- monoclinic SrLaNiTaO6 (space group Cm, no. 8): r²SCAN+U other spins edge below the valence band top 0.03 eV, other spins edge above the conduction band bottom 0.02 eV
- hexagonal Rb2CmF6 (space group P-62m, no. 189): DFT-r2SCAN other spins edge below the valence band top 0.22 eV, other spins edge above the conduction band bottom 3.04 eV
- tetragonal VSbO4 (space group I4_1md, no. 109): DFT-r2SCAN other spins edge below the valence band top 2.30 eV, other spins edge above the conduction band bottom 0.26 eV
- C10H16CoO10 (space group P-1): r²SCAN+U+rVV10 other spins edge below the valence band top 0.00 eV, other spins edge above the conduction band bottom 0.17 eV
- orthorhombic TlCuPuS3 (space group Cmcm, no. 63): DFT-r2SCAN other spins edge below the valence band top 0.24 eV, other spins edge above the conduction band bottom 1.25 eV
- orthorhombic EuTmCuS3 (space group Cmcm, no. 63): DFT-r2SCAN other spins edge below the valence band top 1.34 eV, other spins edge above the conduction band bottom 0.02 eV
- triclinic CrTi3Sb2(PO4)6 (space group P1, no. 1): r²SCAN+U other spins edge below the valence band top 0.06 eV, other spins edge above the conduction band bottom 0.09 eV
- trigonal Rb3Li2VF8 (space group P-3m1, no. 164): r²SCAN+U other spins edge below the valence band top 1.54 eV, other spins edge above the conduction band bottom 1.25 eV
- orthorhombic Np(PO4)F2 (space group Pmmn, no. 59): r²SCAN+rVV10 other spins edge below the valence band top 1.39 eV, other spins edge above the conduction band bottom 0.50 eV
- rhombohedral Na6TiCl8 (space group R-3m, no. 166): r²SCAN+U other spins edge below the valence band top 3.25 eV, other spins edge above the conduction band bottom 0.68 eV
- triclinic Mg2SnVO6 (space group P1, no. 1): r²SCAN+U other spins edge below the valence band top 1.47 eV, other spins edge above the conduction band bottom 0.71 eV
- cubic Fr2RbCmF6 (space group Fm-3m, no. 225): DFT-r2SCAN other spins edge below the valence band top 2.73 eV, other spins edge above the conduction band bottom 0.10 eV
- orthorhombic Ce3BiO4Cl4 (space group Pmm2, no. 25): r²SCAN+U other spins edge below the valence band top 2.39 eV, other spins edge above the conduction band bottom 0.41 eV
- monoclinic ScTi2O5 (space group Cc, no. 9): r²SCAN+U other spins edge below the valence band top 3.04 eV, other spins edge above the conduction band bottom 0.10 eV
- trigonal LiPuVF6 (space group P-31c, no. 163): r²SCAN+U other spins edge below the valence band top 5.34 eV, other spins edge above the conduction band bottom 1.61 eV
- C28H28CuN14 (space group P-1): r²SCAN+rVV10 other spins edge below the valence band top 0.06 eV, other spins edge above the conduction band bottom 1.41 eV
- trigonal CsLiPuBr6 (space group P-31c, no. 163): r²SCAN+U other spins edge below the valence band top 0.06 eV, other spins edge above the conduction band bottom 1.19 eV
- yttrium francisite (YCu3O2(SeO3)2Cl): r²SCAN+U other spins edge below the valence band top 0.16 eV, other spins edge above the conduction band bottom 1.41 eV
- Fe2OF3 (space group Amm2): r²SCAN+U other spins edge below the valence band top 1.43 eV, other spins edge above the conduction band bottom 2.32 eV
- orthorhombic Cs2HgNpCl6 (space group Pmmn, no. 59): r²SCAN+rVV10 other spins edge below the valence band top 0.05 eV, other spins edge above the conduction band bottom 0.51 eV
- trigonal Cs3Na2PuCl9 (space group P-3m1, no. 164): r²SCAN+U other spins edge below the valence band top 0.00 eV, other spins edge above the conduction band bottom 1.10 eV
- rhombohedral Mn2Cm3Sb3O14 (space group R-3m, no. 166): r²SCAN+U other spins edge below the valence band top 0.59 eV, other spins edge above the conduction band bottom 0.14 eV